Calculated properties

Calculations on trigonal intermetallic Co₉InSn₂ (space group P-3m1) with PBEsol+DMFT yield a Sommerfeld parameter γ of 69.20 mJ/(mol K²). Calculations on monoclinic MoSSe (space group P2₁/m) with PBEsol+DMFT yield a Sommerfeld parameter γ of 1.341 mJ/(mol K²). Calculations on cubic intermetallic Nb₃Co (space group Pm-3n) with PBEsol+DMFT yield a Sommerfeld parameter γ of 9.804 mJ/(mol K²). Calculations on rhombohedral intermetallic AgNi₃PdSn (space group R3m) with PBEsol+DMFT yield a Sommerfeld parameter γ of 32.940 mJ/(mol K²). With PBEsol+DMFT, we obtain for TiAu3Zn3 (space group R-3) a Sommerfeld parameter γ of 16.646 mJ/(mol K²). Calculations on tetragonal intermetallic FeIrCu₂ (space group P4mm) with PBEsol+DMFT (remark: not the ground state) yield a Sommerfeld parameter γ of 25.756 mJ/(mol K²). With PBEsol+DMFT, we obtain for BaFe2SbAs (space group I4mm) (on the lattice of BaMn2SbAs) a Sommerfeld parameter γ of 20.575 mJ/(mol K²). With PBEsol+DMFT, we obtain for the (001) surface of Ni3Cu4 (space group C2/m) (5.2 Å film) a Sommerfeld parameter γ of 56.294 mJ/(mol K²).